DFT results

Crystal  Symmetry  Theory  Result
BiNO$_{2}$F$_{6}$  Cmmm  r2SCAN+D3(BJ)  calculated band gap E$_{g}$ 3.41 eV
CsTi$_{18}$Ga$_{6}$C$_{9}$O$_{6}$  P$\bar{3}$1m  r²SCAN  shear modulus 54 GPa; Young's modulus of elasticity 139 GPa